{"compound": "ScYO3", "space_group": "R32", "method": "MACE-MPA-0 (machine-learned potential)", "cell volume V (hexagonal axes) [Å³]": 403.1, "number of formula units Z": 6}
{"compound": "anatase TiO2", "space_group": "I41/amd", "method": "r²SCAN+rVV10", "cell volume V (Z = 4) [Å³]": 136.5}
{"compound": "SrAu11Sn", "space_group": "C2/m", "method": "r²SCAN", "volume of the conventional unit cell (Z = 2) [Å³]": 516.1, "volume per atom [Å³]": 19.85}
{"compound": "TiGaN2", "space_group": "P4/mmm", "method": "rSCAN", "cell volume V (Z = 1) [Å³]": 38.58, "volume per atom [Å³]": 9.645}
{"compound": "NiAs-type BaO", "space_group": "P63/mmc", "method": "rigid-ion Morse (force field)", "unit cell volume (Z = 2) [Å³]": 83.57}
{"compound": "ZnInPS", "space_group": "R3m", "method": "r²SCAN+D3(BJ)", "cell volume V (hexagonal axes, 12 atoms) [Å³]": 271.2, "volume per atom [Å³]": 22.60}
{"compound": "cubic MoO3", "method": "r²SCAN", "unit cell volume [Å³]": 54.42, "number of atoms in the cell": 4}
{"compound": "K2AsP2", "space_group": "Fddd", "method": "optB86b-vdW", "unit cell volume [Å³]": 2314, "number of atoms in the cell": 80, "volume per atom [Å³]": 28.93}
{"compound": "LaPtSi2", "space_group": "Cmcm", "method": "r²SCAN", "cell volume (Z = 4) [Å³]": 314.8}
{"compound": "Rh3GeB", "space_group": "P4/mbm", "method": "r²SCAN", "unit-cell volume [Å³]": 130.4, "number of formula units Z": 2}
{"compound": "Hf2TaC2", "space_group": "R-3m", "method": "r²SCAN", "cell volume V (hexagonal axes, 15 atoms) [Å³]": 211.2}
{"compound": "fluorite-type CoSi2", "space_group": "Fm-3m", "method": "GGA-PBEsol", "unit cell volume (12 atoms) [Å³]": 149.9}
{"compound": "BiScS2", "space_group": "C2/c", "method": "r²SCAN+rVV10", "cell volume V (Z = 4) [Å³]": 390.7}
{"compound": "Tl3VS4", "space_group": "I-43m", "method": "LAK", "volume of the unit cell (16 atoms) [Å³]": 473.0}
{"compound": "Bi2W2O9", "space_group": "Pbcn", "method": "r²SCAN", "volume of the unit cell [Å³]": 707.2, "number of formula units Z": 4, "volume per atom [Å³]": 13.60}
{"compound": "Ti3Cu2In3", "space_group": "P-62m", "method": "r²SCAN", "volume of the conventional unit cell (Z = 1) [Å³]": 137.9}
{"compound": "Er4GeSe3", "space_group": "I4/mmm", "method": "r²SCAN+rVV10", "cell volume (Z = 2) [Å³]": 368.8}
{"compound": "Cs2PdTeO5", "space_group": "C2/m", "method": "r²SCAN", "cell volume V [Å³]": 654.1, "number of formula units Z": 4, "volume per atom [Å³]": 18.17}
{"compound": "Ba4Zn4Sn19", "space_group": "I-43m", "method": "r²SCAN+rVV10", "unit cell volume [Å³]": 1639, "number of formula units Z": 2, "volume per atom [Å³]": 30.35}
{"compound": "SrCd5Se6", "space_group": "C2/m", "method": "PET-OMat-S+D3(BJ) (machine-learned potential)", "unit cell volume [Å³]": 573.5, "number of atoms in the cell": 24}
{"compound": "Ba3GeO", "space_group": "Im-3", "method": "r²SCAN+rVV10", "volume of the unit cell (Z = 8) [Å³]": 1223}
{"compound": "B1 ZnTe", "method": "GGA-PBEsol", "volume of the conventional unit cell (Z = 4) [Å³]": 181.4}
{"compound": "MgFe9Ga2", "space_group": "P-3m1", "method": "r²SCAN", "unit-cell volume [Å³]": 148.6, "number of atoms in the cell": 12}
{"compound": "LuSi2TaO8", "space_group": "I-4m2", "method": "GGA-PBEsol", "unit cell volume (Z = 2) [Å³]": 257.4, "volume per atom [Å³]": 10.72}
{"compound": "Ag3SbO4", "space_group": "P-43n", "method": "GGA-PBEsol", "cell volume [Å³]": 240.9, "number of formula units Z": 2, "volume per atom [Å³]": 15.06}
{"compound": "Ba3MgON2", "space_group": "P4/mmm", "method": "r²SCAN", "cell volume (Z = 1) [Å³]": 161.2}
{"compound": "SrCa7Mn6Ti2O22", "space_group": "P1", "method": "r²SCAN+U", "cell volume V (38 atoms) [Å³]": 437.8}
{"compound": "Ru3Si2", "space_group": "P-6m2", "method": "DFT-LDA", "cell volume V (Z = 1) [Å³]": 71.17, "volume per atom [Å³]": 14.23}
{"compound": "Hf2TaS2Se4", "space_group": "P3m1", "method": "rev-vdW-DF2", "volume of the conventional unit cell (9 atoms) [Å³]": 205.1}
{"compound": "Co2Ni2Cu5C", "space_group": "P3m1", "method": "r²SCAN", "conventional cell volume [Å³]": 217.2, "number of atoms in the cell": 20}
{"compound": "KIBr6", "space_group": "P-1", "method": "r²SCAN", "cell volume (8 atoms) [Å³]": 302.2}
{"compound": "FeCo3", "space_group": "Pm-3m", "method": "PET-OMat-S (machine-learned potential)", "cell volume V [Å³]": 44.25, "number of atoms in the cell": 4, "volume per atom [Å³]": 11.06}